First-principles data

DFT-r2SCAN gives orthorhombic Bi₂InTaO₇ (Imma) a hole mass (along a) of 1.7 m_e, a hole mass (along b) of 2.5 m_e and a hole mass (along c) of 12 m_e.

a dielectric-dependent hybrid with spin–orbit coupling gives the β-Ga₂O₃/β-AlInₓGa₁₋ₓO₃ (x = 0.25) heterojunction, (2̄01) orientation, at the in-plane lattice constant of β-AlIn₀.₅Ga₀.₅O₃ (remark: this method failed a lab check: barrier for holes) a hole barrier from the first layer into the second of 0.0665 eV.

DFT-r2SCAN gives rhombohedral Ta₂Nb₂SiC₂ (R3m) ((0001)-plane biaxial strain: +2.4%) a strain normal to the (0001) plane of -2.987 %.

DFT-r2SCAN gives a (100)-oriented surface of orthorhombic Ga₃N₂P (Imm2) (5.1 Å thin film) a surface energy of 1.3 J/m².

r2SCAN+rVV10 predicts that Cs3TbF6 (Fm-3m) (remark: 4f levels left out) has a calculated band gap of 6.5 eV.

DFT-HSE06 gives rhombohedral EuOH (R3̄m) ((0001)-plane biaxial strain: -1.5%) a largest spin moment on one atom of 5.931 μB.

DFT-r2SCAN gives a (010)-oriented surface of triclinic BaV₈O₁₆ (P1̄) (terminated by a half layer of O over Ba and, on the other side, terminated by a half layer of O over 2 V) a mean surface energy of 0.98 J/m² and a mean tensile surface stress averaged over directions of -0.8 N/m.

DFT (LDA) gives a (010)-oriented surface of orthorhombic IrRh (Pmmn) (11.4 Å thin film) a work function of 5.5 eV.

r2SCAN+rVV10 shifted to the HSE06 gap gives rhombohedral Sr₂AgN (R3̄m) a calculated onset above band gap of 0.65 eV, an onset of direct absorption at 10 per μm of 1.12 eV and an efficiency of an ideal solar cell 0.5 μm thick by direct absorption of 3.2 %.

HSE06+D3 gives monoclinic C₂H₆Cd (P2₁/c) (remark: doubtful: two programs disagree under rVV10) a lattice constant c of 7.921 Å.

DFT-HSE06 gives tetragonal HfCrN (P4/nmm) a formation energy of -0.8 eV per atom.

PET-MAD-S 1.6 (machine-learned potential) predicts that cubic MgZrCuZn (F4̄3m) has a bulk modulus of 96 GPa.